DFT results

Formula	Symmetry	Functional	Result
ZrSb	Cmcm	r²SCAN	nearest neighbours (Zr–Sb) 2.85 Å
Sc4NS2	Cmmm	r²SCAN	nearest neighbours (Sc–N) 2.22 Å; nearest neighbours (Sc–S) 2.50 Å